Simulation summary

Crystal & Symmetry & Functional & Result \\
\hline
Zr$_{4}$C$_{2}$BiP & P$\bar{6}$m2, no. 187 & r2SCAN meta-GGA & occupied Bi 6p band centre relative to E$_{F}$ -3.55 eV; electron occupation of the 3p subshell per phosphorus atom 3.8; occupied P 3p band centre relative to E$_{F}$ -2.93 eV \\
GeVTe$_{3}$ & P$\bar{1}$, no. 2 & r2SCAN+rVV10 & occupied Te 5s band centre relative to E$_{F}$ -11.02 eV; electron occupation of the 5p subshell per tellurium atom 4.3; occupied Te 5p band centre relative to E$_{F}$ -2.60 eV \\
CuIn$_{2}$AsS$_{2}$ & I$\bar{4}$m2, no. 119 & r2SCAN meta-GGA & occupied As 4s band centre relative to E$_{F}$ -11.18 eV; electron occupation of the 4p subshell per arsenic atom 3.8; occupied As 4p band centre relative to E$_{F}$ -3.17 eV; electron occupation of the 3p subshell per sulfur atom 4.7; occupied S 3p band centre relative to E$_{F}$ -3.98 eV \\
La$_{3}$BC$_{2}$Br$_{2}$ & Pnma, no. 62 & r2SCAN meta-GGA & occupied C 2p band centre relative to E$_{F}$ -3.27 eV; electron occupation of the 4p subshell per bromine atom 5.3; occupied Br 4p band centre relative to E$_{F}$ -5.43 eV \\
Yb$_{2}$Fe$_{12}$P$_{7}$ & P$\bar{6}$, no. 174 & r2SCAN meta-GGA & occupied P 3p band centre relative to E$_{F}$ -5.16 eV \\
ZrTeS & C2/m, no. 12 & r2SCAN+rVV10 & occupied S 3p band centre relative to E$_{F}$ -3.82 eV \\
Ag$_{4}$Sn$_{2}$Se$_{5}$ & R$\bar{3}$m, no. 166 & r2SCAN+rVV10 & occupied Se 4p band centre relative to E$_{F}$ -3.09 eV \\
LaRuAs$_{2}$ & I4/mmm, no. 139 & r2SCAN meta-GGA & occupied As 4s band centre relative to E$_{F}$ -11.18 eV; electron occupation of the 4p subshell per arsenic atom 3.4; occupied As 4p band centre relative to E$_{F}$ -3.44 eV \\